Computed values

Calculations on Zn₂NF (I4₁/amd) with DFT-r2SCAN (remark: doubtful) yield a unit cell volume of 177.0 Å³ and a number of atoms in the cell of 16. With DFT-r2SCAN, we obtain for Pr₂ThS₅ (Pnma) a conventional cell volume (Z = 4) of 768.3 Å³. With PET-OMat-S (machine-learned potential), we obtain for RbMgSbBr6 (P312) a cell volume of 347.7 Å³ and a number of atoms in the cell of 9. With DFT-PBE, we obtain for SnSi₄C₅ (P3m1) a unit cell volume of 116.1 Å³ and a number of formula units Z of 1. Calculations on CaLa₂ZrO₆ (R3) with DFT-PBEsol yield a conventional cell volume (hexagonal axes, Z = 3) of 442.6 Å³ and a volume per atom of 14.75 Å³. With HSEsol, we obtain for ordered Hg₀.₀₆₂₅Cd₀.₄₃₇₅Zn₀.₅Te₀.₇₅Se₀.₂₅ (P1) a volume of the unit cell (32 atoms) of 935.7 Å³. With DFT-PBEsol, we obtain for CuNiZn₂S₈ (P1̄) a volume of the unit cell of 190.7 Å³ and a number of formula units Z of 1. Calculations on Y₃O₄Br (P4/mmm) with MACE-MPA-0 (machine-learned potential) yield a unit cell volume of 141.0 Å³, a number of atoms in the cell of 8 and a volume per atom of 17.62 Å³. With AM05, we obtain for zircon-type LuPO₄ (I4₁/amd) a unit cell volume (Z = 4) of 274.9 Å³ and a volume per atom of 11.46 Å³. With r²SCAN+rVV10, we obtain for AgGeBr₃ (P1) a unit-cell volume (Z = 1) of 140.8 Å³. With DFT-r2SCAN, we obtain for TiPt₂Ga (P6₃/mmc) a cell volume of 127.9 Å³ and a number of formula units Z of 2. With r²SCAN+rVV10, we obtain for Ca₁₁InSb₉ (Iba2) a unit cell volume of 2479 Å³ and a number of atoms in the cell of 84. With DFT-r2SCAN, we obtain for W₃MoO₁₂ (I4mm) a conventional cell volume of 449.2 Å³, a number of formula units Z of 2 and a volume per atom of 14.04 Å³. Calculations on InGaF6 (R-3) with DFT (LDA) yield a unit cell volume (hexagonal axes, 24 atoms) of 289.0 Å³. Calculations on KNiTiF7 (Cmcm) with PBE+U yield a volume of the conventional unit cell (40 atoms) of 538.8 Å³. With DFT-r2SCAN, we obtain for Zn2InPN4 (Pmn21) a unit-cell volume (16 atoms) of 184.2 Å³ and a volume per atom of 11.51 Å³. Calculations on MnFe2F6 (P42/mnm) with r²SCAN+U yield a unit cell volume (18 atoms) of 226.3 Å³. Calculations on Mn₂OBr₂ (I4/mmm) with r²SCAN+U yield a unit cell volume of 226.0 Å³ and a number of atoms in the cell of 10. Calculations on Ca₃GaN (Pm3̄m) with SevenNet-l3i5 (machine-learned potential) yield a unit cell volume (Z = 1) of 115.6 Å³ and a volume per atom of 23.13 Å³. Calculations on MgNbN₂ (P6₃/mmc) with DFT-r2SCAN yield a volume of the conventional unit cell (Z = 2) of 84.80 Å³. Calculations on In₂AsP (P4̄m2) with DFT-HSE06 yield a conventional cell volume of 108.2 Å³ and a number of formula units Z of 1. Calculations on Mg2V2O7 (C2/m) with PET-MAD-S 1.6 (machine-learned potential) yield a unit cell volume of 266.2 Å³ and a number of atoms in the cell of 22. Calculations on SrPdAl₆ (P4/mmm) with DFT-r2SCAN yield a cell volume of 159.8 Å³ and a number of atoms in the cell of 8. With DFT-r2SCAN, we obtain for AgGa (Pm3̄m) a cell volume V (Z = 1) of 34.68 Å³. Calculations on TiGa₂F₈ (C2/m) with DFT-HSE06 yield a unit cell volume (Z = 2) of 300.4 Å³. With PBE+D3(BJ), we obtain for WMoO₄ (Cm) a unit cell volume of 137.6 Å³ and a number of formula units Z of 2. With r²SCAN+D3(BJ), we obtain for C₁₄H₁₈Ag₂Cl₄As₂ (C2/m) a volume of the conventional unit cell (Z = 2) of 962.9 Å³. Calculations on InGa₂ (I4/mmm) with BEEF-vdW yield a cell volume V of 136.0 Å³, a number of atoms in the cell of 6 and a volume per atom of 22.66 Å³. Calculations on low cristobalite (SiO₂) with non-SCC DFTB (tight binding) yield a volume of the unit cell of 162.2 Å³ and a number of formula units Z of 4. With PET-MAD-S 1.6 (machine-learned potential), we obtain for ordered CuAlS₁.₅Te₀.₅ (C2) a unit cell volume (16 atoms) of 325.2 Å³ and a volume per atom of 20.32 Å³. Calculations on Ca₂Zn₃Si (R3̄m) with MACE-MPA-0 (machine-learned potential) yield a unit cell volume (hexagonal axes) of 347.1 Å³, a number of formula units Z of 3 and a volume per atom of 19.28 Å³. Calculations on PO₂ (Im3̄) with DFT (LDA) yield a conventional cell volume (36 atoms) of 482.2 Å³.